{"compound": "β-Ga₂O₃", "space_group": "C2/m", "system": "N substituting for O neighboring an interstitial Li atom", "method": "HSE", "transition level ε(1+/2+) measured from the VBM [eV]": 1.41, "transition level ε(1+/2+) measured down from the CBM [eV]": 2.78, "transition level ε(0/1+) measured from the VBM [eV]": 1.94, "donor ionization energy (0/1+) [eV]": 2.25}
{"compound": "CaNiIn₄", "space_group": "Cmcm", "method": "GGA-PBEsol", "bulk modulus B0 [GPa]": 63}
{"compound": "Ca2AgBiS4", "space_group": "Fmm2", "system": "S vacancy, site 8d at 0.24 0 0.71", "method": "r2SCAN with HSE06 band edges", "remark": "further charges may be stable", "transition level ε(0/2+) measured from the VBM [eV]": 0.58, "transition level ε(0/2+) measured down from the CBM [eV]": 0.73}
{"compound": "Dy₂Ta₃Ge₄", "space_group": "P2₁/c", "method": "r²SCAN", "bulk modulus B0 [GPa]": 147}